Simulation summary

BaSi [Cmcm, orthorhombic] / DFT-PBEsol / ratio of the highest to the lowest resistivity by direction 5.82 / phonon-limited resistivity at 300 K along the best direction 29.03 μΩ cm / Drude lifetime of the electrons at 300 K 19.2 fs / plasma energy in PBEsol 2.04 eV / phonon-limited resistivity at 77 K by Ziman's formula 10.50 μΩ cm / rise of the phonon-limited resistivity with temperature at 300 K 0.36 % per K
C15 LaPt2 [Fd-3m, cubic] / DFT-PBEsol / ratio of the highest to the lowest resistivity by direction 1.00 / phonon-limited resistivity at 300 K along the best direction 29.18 μΩ cm / resistivity at 300 K of a square wire 8 nm wide 52.5 μΩ cm
Li2AuGe [F-43m, cubic] / DFT-PBEsol / ratio of the highest to the lowest resistivity by direction 1.00 / phonon-limited resistivity at 300 K along the best direction 11.98 μΩ cm / resistivity at 300 K of a square wire 8 nm wide 23.8 μΩ cm / Drude lifetime of the electrons at 300 K 8.9 fs / plasma energy in PBEsol 6.79 eV / phonon-limited resistivity at 77 K by Ziman's formula 2.19 μΩ cm
CsCl-type YAl / DFT-PBEsol / ratio of the highest to the lowest resistivity by direction 1.00 / phonon-limited resistivity at 300 K along the best direction 20.42 μΩ cm / resistivity at 300 K of a square wire 8 nm wide 46.0 μΩ cm / Drude lifetime of the electrons at 300 K 18.4 fs / plasma energy in PBEsol 3.61 eV / phonon-limited resistivity at 77 K by Ziman's formula 3.60 μΩ cm
Li2AgGa [F-43m, cubic] / DFT-PBEsol / ratio of the highest to the lowest resistivity by direction 1.00 / phonon-limited resistivity at 300 K along the best direction 7.82 μΩ cm / resistivity at 300 K of a square wire 8 nm wide 18.5 μΩ cm / Drude lifetime of the electrons at 300 K 10.7 fs / plasma energy in PBEsol 7.66 eV / phonon-limited resistivity at 77 K by Ziman's formula 1.26 μΩ cm